Hf2MoCu (space group Fm-3m) by PET-OMAD-S (machine-learned potential) => conventional cell volume (16 atoms) 271.7 Å³, volume per atom 16.98 Å³
TaLi₃O₄ (space group I4̄3m, no. 217) by r2SCAN+rVV10 => unit-cell volume 588.2 Å³, number of formula units Z 8
Sn₂InTe₃ (space group P3̄m1, no. 164) by mBEEF => volume of the conventional unit cell 186.0 Å³, number of atoms in the cell 6, volume per atom 30.99 Å³
Al₂Cu₃Rh₂Nb (space group P3m1, no. 156) by DFT-PBEsol => conventional cell volume 114.5 Å³, number of formula units Z 1
AuZr₂ (space group C2/m, no. 12) by DFT-HSE06 => cell volume V (Z = 4) 253.3 Å³, volume per atom 21.11 Å³
RhThSb (space group P6₃mc, no. 186) by DFT-r2SCAN => cell volume V 142.7 Å³, number of atoms in the cell 6, volume per atom 23.79 Å³
Ge2BiSbTe5 (space group Cm) by DFT-PBE => unit cell volume 598.4 Å³, number of formula units Z 2
Al₂CuRu₃ (space group P3m1, no. 156) by DFT-HSE06 => conventional cell volume 80.63 Å³, number of formula units Z 1
Zr₂CaTeO₈ (space group Cmmm, no. 65) by r2SCAN+rVV10 => unit cell volume 305.4 Å³, number of atoms in the cell 24, volume per atom 12.73 Å³
CsTb7Ni4Cu12Si14Bi2 (space group P4/mmm) by DFT-r2SCAN => volume of the unit cell 682.8 Å³, number of formula units Z 1
Ti2ZrMoC4 (space group C2/m) by DFT (LDA) => volume of the unit cell 167.0 Å³, number of atoms in the cell 16
Ti₇HfSi₈ (space group Pmmm, no. 47) by PET-OMAD-S (machine-learned potential) => cell volume 232.3 Å³, number of formula units Z 1, volume per atom 14.52 Å³
rock-salt InP (space group Fm-3m) by DFT (LDA) => unit cell volume 159.5 Å³, number of formula units Z 4
Sc5Bi4Te (space group I4/m) by r2SCAN+rVV10 => volume of the conventional unit cell 528.8 Å³, number of formula units Z 2
Ti (space group Im-3m) by AM05 => cell volume (2 atoms) 33.52 Å³
Pb₃SiGe₄ (space group Amm2, no. 38) by MS-PBEl => cell volume 464.2 Å³, number of atoms in the cell 16, volume per atom 29.01 Å³
AlAu (space group P2₁3, no. 198) by DFT-r2SCAN => volume of the conventional unit cell 132.3 Å³, number of atoms in the cell 8
ZnMg₃Se₃Te (space group Pm, no. 6) by DFT-HSE06 => conventional cell volume 216.5 Å³, number of formula units Z 1, volume per atom 27.06 Å³
NiAsO4 (space group P21/c) by r2SCAN+U => cell volume (12 atoms) 112.3 Å³
Sc3Ti13C8 (space group R-3m) by DFT-r2SCAN => cell volume (hexagonal axes) 2023 Å³, number of atoms in the cell 144
Hf2Sn3S2Se8 (space group P3m1) by r2SCAN+D3(BJ) => unit cell volume (Z = 1) 378.0 Å³, volume per atom 25.20 Å³
Al₃Cr (space group P6₃/mmc, no. 194) by CHGNet 0.3.0 (machine-learned potential) => cell volume 114.0 Å³, number of atoms in the cell 8, volume per atom 14.25 Å³
Rh3Cu (space group R-3m) by DFT-r2SCAN => unit-cell volume (hexagonal axes) 159.4 Å³, number of formula units Z 3, volume per atom 13.28 Å³
WPdP₂ (space group P6₃/mmc, no. 194) by r2SCAN+rVV10 => volume of the conventional unit cell 119.9 Å³, number of atoms in the cell 8
Cs2Ba2OTe2 (space group I4/mmm) by DFT-r2SCAN => unit-cell volume 567.8 Å³, number of formula units Z 2
VCs₂Br₄ (space group I4/mmm, no. 139) by r2SCAN+U+rVV10 => unit-cell volume (Z = 2) 495.5 Å³, volume per atom 35.39 Å³
Tl2SnF2Br2Cl2 (space group C2/m) by r2SCAN+rVV10 => unit cell volume 461.3 Å³, number of formula units Z 2
Zn2CdHgTe3Se (space group Cm) by Stillinger-Weber (force field) => volume of the unit cell (16 atoms) 470.9 Å³, volume per atom 29.43 Å³
Ga₆N₂SbAs₃ (space group P1, no. 1) by DFT-r2SCAN => unit cell volume 229.8 Å³, number of atoms in the cell 12
V₂NbNaO₈ (space group P2₁, no. 4) by r2SCAN+rVV10 => volume of the conventional unit cell 303.8 Å³, number of formula units Z 2
In₂CaO₄ (space group Cmcm, no. 63) by DFT-PBEsol => unit cell volume 352.4 Å³, number of formula units Z 4
TlAs₂O₆ (space group P3̄1m, no. 162) by DFT-r2SCAN => unit cell volume (18 atoms) 229.0 Å³